DFT results

r²SCAN run on Nb6MoRh (I4/mmm) finished: plasma frequency ω_p = 5.58 eV, rms band velocity at the Fermi level = 5.76 ×10⁵ m/s, interconnect figure of merit ρλ = 10.0 ×10⁻¹⁶ Ω m², lowest Drude plasma frequency = 4.41 eV, largest principal value of ω_p = 6.08 eV, figure of merit ρλ along the optimal transport axis = 8.45 ×10⁻¹⁶ Ω m²
r²SCAN run on Sc₄AgAl₁₂ (Im-3m) finished: plasma frequency ω_p = 3.29 eV, rms band velocity at the Fermi level = 4.85 ×10⁵ m/s, interconnect figure of merit ρλ = 23.6 ×10⁻¹⁶ Ω m²
r²SCAN run on Nb₂RhPt (P4/mmm) finished: plasma frequency ω_p = 6.96 eV, rms band velocity at the Fermi level = 6.44 ×10⁵ m/s, interconnect figure of merit ρλ = 6.99 ×10⁻¹⁶ Ω m², lowest Drude plasma frequency = 6.86 eV, largest principal value of ω_p = 7.16 eV, figure of merit ρλ along the optimal transport axis = 6.83 ×10⁻¹⁶ Ω m²
r²SCAN run on CrMnPd4Ga2 (P4/mmm) finished: plasma frequency ω_p = 4.23 eV, rms band velocity at the Fermi level = 5.43 ×10⁵ m/s, interconnect figure of merit ρλ = 16.7 ×10⁻¹⁶ Ω m², lowest Drude plasma frequency = 4.06 eV, largest principal value of ω_p = 4.55 eV, figure of merit ρλ along the optimal transport axis = 16.3 ×10⁻¹⁶ Ω m²
r²SCAN+rVV10 run on Li3PaNp2Te6 (C2/m) finished: plasma frequency ω_p = 0.97 eV, rms band velocity at the Fermi level = 1.42 ×10⁵ m/s, interconnect figure of merit ρλ = 86.8 ×10⁻¹⁶ Ω m², lowest Drude plasma frequency = 0.81 eV, largest principal value of ω_p = 1.16 eV, figure of merit ρλ along the optimal transport axis = 62.9 ×10⁻¹⁶ Ω m²
r²SCAN run on ZrTi4Mn5 (P4/mmm) finished: plasma frequency ω_p = 4.08 eV, rms band velocity at the Fermi level = 3.28 ×10⁵ m/s, interconnect figure of merit ρλ = 10.3 ×10⁻¹⁶ Ω m², lowest Drude plasma frequency = 1.47 eV, largest principal value of ω_p = 4.88 eV, figure of merit ρλ along the optimal transport axis = 7.24 ×10⁻¹⁶ Ω m²
r²SCAN+rVV10 run on La₆SbP₂Se₃ (C2/m) finished: plasma frequency ω_p = 3.26 eV, rms band velocity at the Fermi level = 5.50 ×10⁵ m/s, interconnect figure of merit ρλ = 26.7 ×10⁻¹⁶ Ω m², lowest Drude plasma frequency = 2.86 eV, largest principal value of ω_p = 3.46 eV, figure of merit ρλ along the optimal transport axis = 24.0 ×10⁻¹⁶ Ω m²
r²SCAN run on V₅Ga₄ (I4/mmm) finished: plasma frequency ω_p = 2.79 eV, rms band velocity at the Fermi level = 3.11 ×10⁵ m/s, interconnect figure of merit ρλ = 21.0 ×10⁻¹⁶ Ω m², lowest Drude plasma frequency = 2.32 eV, largest principal value of ω_p = 3.54 eV, figure of merit ρλ along the optimal transport axis = 12.6 ×10⁻¹⁶ Ω m²
r²SCAN run on Mg2NiZn (Imm2) finished: plasma frequency ω_p = 5.56 eV, rms band velocity at the Fermi level = 7.02 ×10⁵ m/s, interconnect figure of merit ρλ = 11.5 ×10⁻¹⁶ Ω m², lowest Drude plasma frequency = 5.20 eV, largest principal value of ω_p = 5.96 eV, figure of merit ρλ along the optimal transport axis = 10.6 ×10⁻¹⁶ Ω m²
r²SCAN run on YPd₅Si (P4/mmm) finished: plasma frequency ω_p = 3.89 eV, rms band velocity at the Fermi level = 8.29 ×10⁵ m/s, interconnect figure of merit ρλ = 27.3 ×10⁻¹⁶ Ω m², lowest Drude plasma frequency = 3.44 eV, largest principal value of ω_p = 4.09 eV, figure of merit ρλ along the optimal transport axis = 24.8 ×10⁻¹⁶ Ω m²
r²SCAN run on Sr3Au4Ge4 (Immm) finished: plasma frequency ω_p = 3.91 eV, rms band velocity at the Fermi level = 5.64 ×10⁵ m/s, interconnect figure of merit ρλ = 19.1 ×10⁻¹⁶ Ω m², lowest Drude plasma frequency = 3.27 eV, largest principal value of ω_p = 4.44 eV, figure of merit ρλ along the optimal transport axis = 15.9 ×10⁻¹⁶ Ω m²
r²SCAN run on LaYAu2Si2 (P-3m1) finished: plasma frequency ω_p = 2.86 eV, rms band velocity at the Fermi level = 4.43 ×10⁵ m/s, interconnect figure of merit ρλ = 30.1 ×10⁻¹⁶ Ω m², lowest Drude plasma frequency = 1.69 eV, largest principal value of ω_p = 3.29 eV, figure of merit ρλ along the optimal transport axis = 24.1 ×10⁻¹⁶ Ω m²